First-principles data

Calculations on ZrTi4 (I4/m) with r²SCAN yield a real part of the dielectric function at 633 nm of -3.2 and an imaginary permittivity ε″ at 633 nm of 19.
Calculations on LiCuZn6 (Pmm2) with r²SCAN yield a real part of the dielectric function at 633 nm of 4.2 and an imaginary permittivity ε″ at 633 nm of 21.
Calculations on Ta3Nb5 (P4/mmm) with r²SCAN yield a real part of the dielectric function at 633 nm of -2.1 and an imaginary permittivity ε″ at 633 nm of 12.
Calculations on Pd2Zn5 (C2/c) with r²SCAN yield a real part of the dielectric function at 633 nm of -14 and an imaginary permittivity ε″ at 633 nm of 11.
Calculations on DyRhGe (Pnma) with r²SCAN yield a real part of the dielectric function at 633 nm of 6.2 and an imaginary permittivity ε″ at 633 nm of 14.
Calculations on B2 LuMg (Pm-3m) with r²SCAN yield a real part of the dielectric function at 633 nm of -6.3 and an imaginary permittivity ε″ at 633 nm of 16.
Calculations on Sr3Pd4Si4 (Immm) with r²SCAN yield a real part of the dielectric function at 633 nm of -7.0 and an imaginary permittivity ε″ at 633 nm of 9.3.
With r²SCAN, we obtain for ZrRuZn11 (C2/m) a real part of the dielectric function at 633 nm of -1.9 and an imaginary permittivity ε″ at 633 nm of 22.
Calculations on Sr2Cu3Al6 (P-62m) with r²SCAN yield a real part of the dielectric function at 633 nm of -5.2 and an imaginary permittivity ε″ at 633 nm of 16.
Calculations on ScMgZr (P4/nmm) with r²SCAN yield a real part of the dielectric function at 633 nm of -3.7 and an imaginary permittivity ε″ at 633 nm of 22.
With r²SCAN, we obtain for MgSc2S3 (Pnma) a real part of the dielectric function at 633 nm of -2.5 and an imaginary permittivity ε″ at 633 nm of 2.5.
Calculations on Zr2CBi (R3m) with r²SCAN yield a real part of the dielectric function at 633 nm of 0.10 and an imaginary permittivity ε″ at 633 nm of 18.
Calculations on Mg2Ir5ZnB2 (P4/mbm) with r²SCAN yield an imaginary permittivity ε″ at 633 nm of 12.
Calculations on LaAuIn2 (I4/mmm) with r²SCAN yield a real part of the dielectric function at 633 nm of -14 and an imaginary permittivity ε″ at 633 nm of 14.
With r²SCAN, we obtain for Nb3Ni6Al2 (Im-3m) a real part of the dielectric function at 633 nm of -1.9 and an imaginary permittivity ε″ at 633 nm of 35.
Calculations on CaZnAl3 (I4mm) with r²SCAN yield a real part of the dielectric function at 633 nm of 6.9 and an imaginary permittivity ε″ at 633 nm of 29.
Calculations on Pt12AgSb3 (P4/mmm) with r²SCAN yield a real part of the dielectric function at 633 nm of 11 and an imaginary permittivity ε″ at 633 nm of 37.
Calculations on TaVCr4 (F-43m) with r²SCAN yield a real part of the dielectric function at 633 nm of 7.4 and an imaginary permittivity ε″ at 633 nm of 53.
Calculations on YMg3Ru (P21/m) with r²SCAN yield a real part of the dielectric function at 633 nm of -5.6 and an imaginary permittivity ε″ at 633 nm of 16.
Calculations on Ru3Al2Sn (P4/mmm) with r²SCAN yield a real part of the dielectric function at 633 nm of 5.4 and an imaginary permittivity ε″ at 633 nm of 7.2.
Calculations on Sc3PtCu2 (P-3m1) with r²SCAN yield a real part of the dielectric function at 633 nm of -4.0 and an imaginary permittivity ε″ at 633 nm of 6.4.
With r²SCAN, we obtain for La3Rh7P4 (C2/m) a real part of the dielectric function at 633 nm of 4.8 and an imaginary permittivity ε″ at 633 nm of 20.
With r²SCAN, we obtain for CaAu6Zn6 (P6/mmm) a real part of the dielectric function at 633 nm of -20 and an imaginary permittivity ε″ at 633 nm of 18.
Calculations on Y3RhZn (Fmmm) with r²SCAN yield a real part of the dielectric function at 633 nm of -4.7 and an imaginary permittivity ε″ at 633 nm of 17.
Calculations on CaMg2AgAu4 (R-3m) with r²SCAN yield a real part of the dielectric function at 633 nm of -18 and an imaginary permittivity ε″ at 633 nm of 15.
With r²SCAN, we obtain for Sr2Ru2CP2 (C2/m) a real part of the dielectric function at 633 nm of 4.7 and an imaginary permittivity ε″ at 633 nm of 13.
With r²SCAN, we obtain for Mo3Rh2Pt2 (P-1) a real part of the dielectric function at 633 nm of -6.6 and an imaginary permittivity ε″ at 633 nm of 40.
With r²SCAN, we obtain for Ta4Nb2C5 (C2/m) a real part of the dielectric function at 633 nm of -3.3 and an imaginary permittivity ε″ at 633 nm of 27.
With r²SCAN, we obtain for Zr4PtZn (I422) a real part of the dielectric function at 633 nm of -8.4 and an imaginary permittivity ε″ at 633 nm of 19.
Calculations on ZnZrTe2 (Amm2) with r²SCAN yield a real part of the dielectric function at 633 nm of 8.5 and an imaginary permittivity ε″ at 633 nm of 12.
With r²SCAN, we obtain for Ac2Ir5B4 (Fmmm) a real part of the dielectric function at 633 nm of 9.7 and an imaginary permittivity ε″ at 633 nm of 22.
With r²SCAN, we obtain for Ca3Mg2Ag3 (P63/mcm) a real part of the dielectric function at 633 nm of -15 and an imaginary permittivity ε″ at 633 nm of 10.